First-principles data

crystal	symmetry	method	volume of the conventional unit cell [Å³]	number of formula units Z
BaSrZrSnO6	F-43m	SevenNet-l3i5+D3(BJ) (machine-learned potential)	577.1	4